Computed values

Ta2HfP (Cmcm) was studied in r2SCAN meta-GGA, where its elastic modulus c44 equals 124 GPa, its elastic modulus c55 equals 136 GPa and its elastic modulus c66 equals 101 GPa.
Within r2SCAN meta-GGA, SrMg6Si2 (P4/mmm) (remark: metallic, and in good metals electrons carry most of the heat) is found to have a K/G of 1.38, a speed of sound (longitudinal) of 6.30 km/s, a transverse sound velocity of 3.82 km/s, an average sound speed v_avg of 4.22 km/s, a T_D of 445 K and a lower limit of lattice thermal conductivity of 0.97 W/(m·K).
Within HSE06+SOC, orthorhombic NiTiSi (Pnma) is found to have a thermoelectric power of the undoped crystal parallel to the a axis at 300 K of 13 μV K⁻¹, a thermoelectric power of the undoped crystal parallel to the a axis at 600 K of 19 μV K⁻¹, a thermoelectric power of the undoped crystal parallel to the a axis at 900 K of 5 μV K⁻¹, a Seebeck coefficient S_b of the undoped material at 300 K of -18 μV K⁻¹, a Seebeck coefficient S_b of the undoped material at 600 K of -21 μV K⁻¹ and a Seebeck coefficient S_b of the undoped material at 900 K of -14 μV K⁻¹.
Within DD-RSH-CAM, a vacancy on the sulfur sublattice (VS) in DyPSe3S (P-1) (remark: further charges may be stable; 4f levels left out) is found to have a transition level ε(0/+) measured from the VBM of 0.94 eV and a transition level ε(0/+) measured down from the CBM of 1.61 eV.
Within r2SCAN meta-GGA, Ba4AgP (P4/mmm) is found to have a minimum barium–phosphorus bond distance d_min of 3.35 Å and a minimum barium–silver bond distance d_min of 3.50 Å.
Sn5P12S5 (Pm) was studied in HSE06 hybrid DFT, where its calculated electronic band gap equals 0.6 eV.
MoWFe2Ba4O12 (C2) was studied in r2SCAN+U, where its energy separation to the next valence band of the same spin equals 0.00 eV.
Within r2SCAN meta-GGA, a (121) slab of Cu4Sc3Si4 (Immm) (top layer Cu, then Si) is found to have a surface energy σ of 1.5 J/m².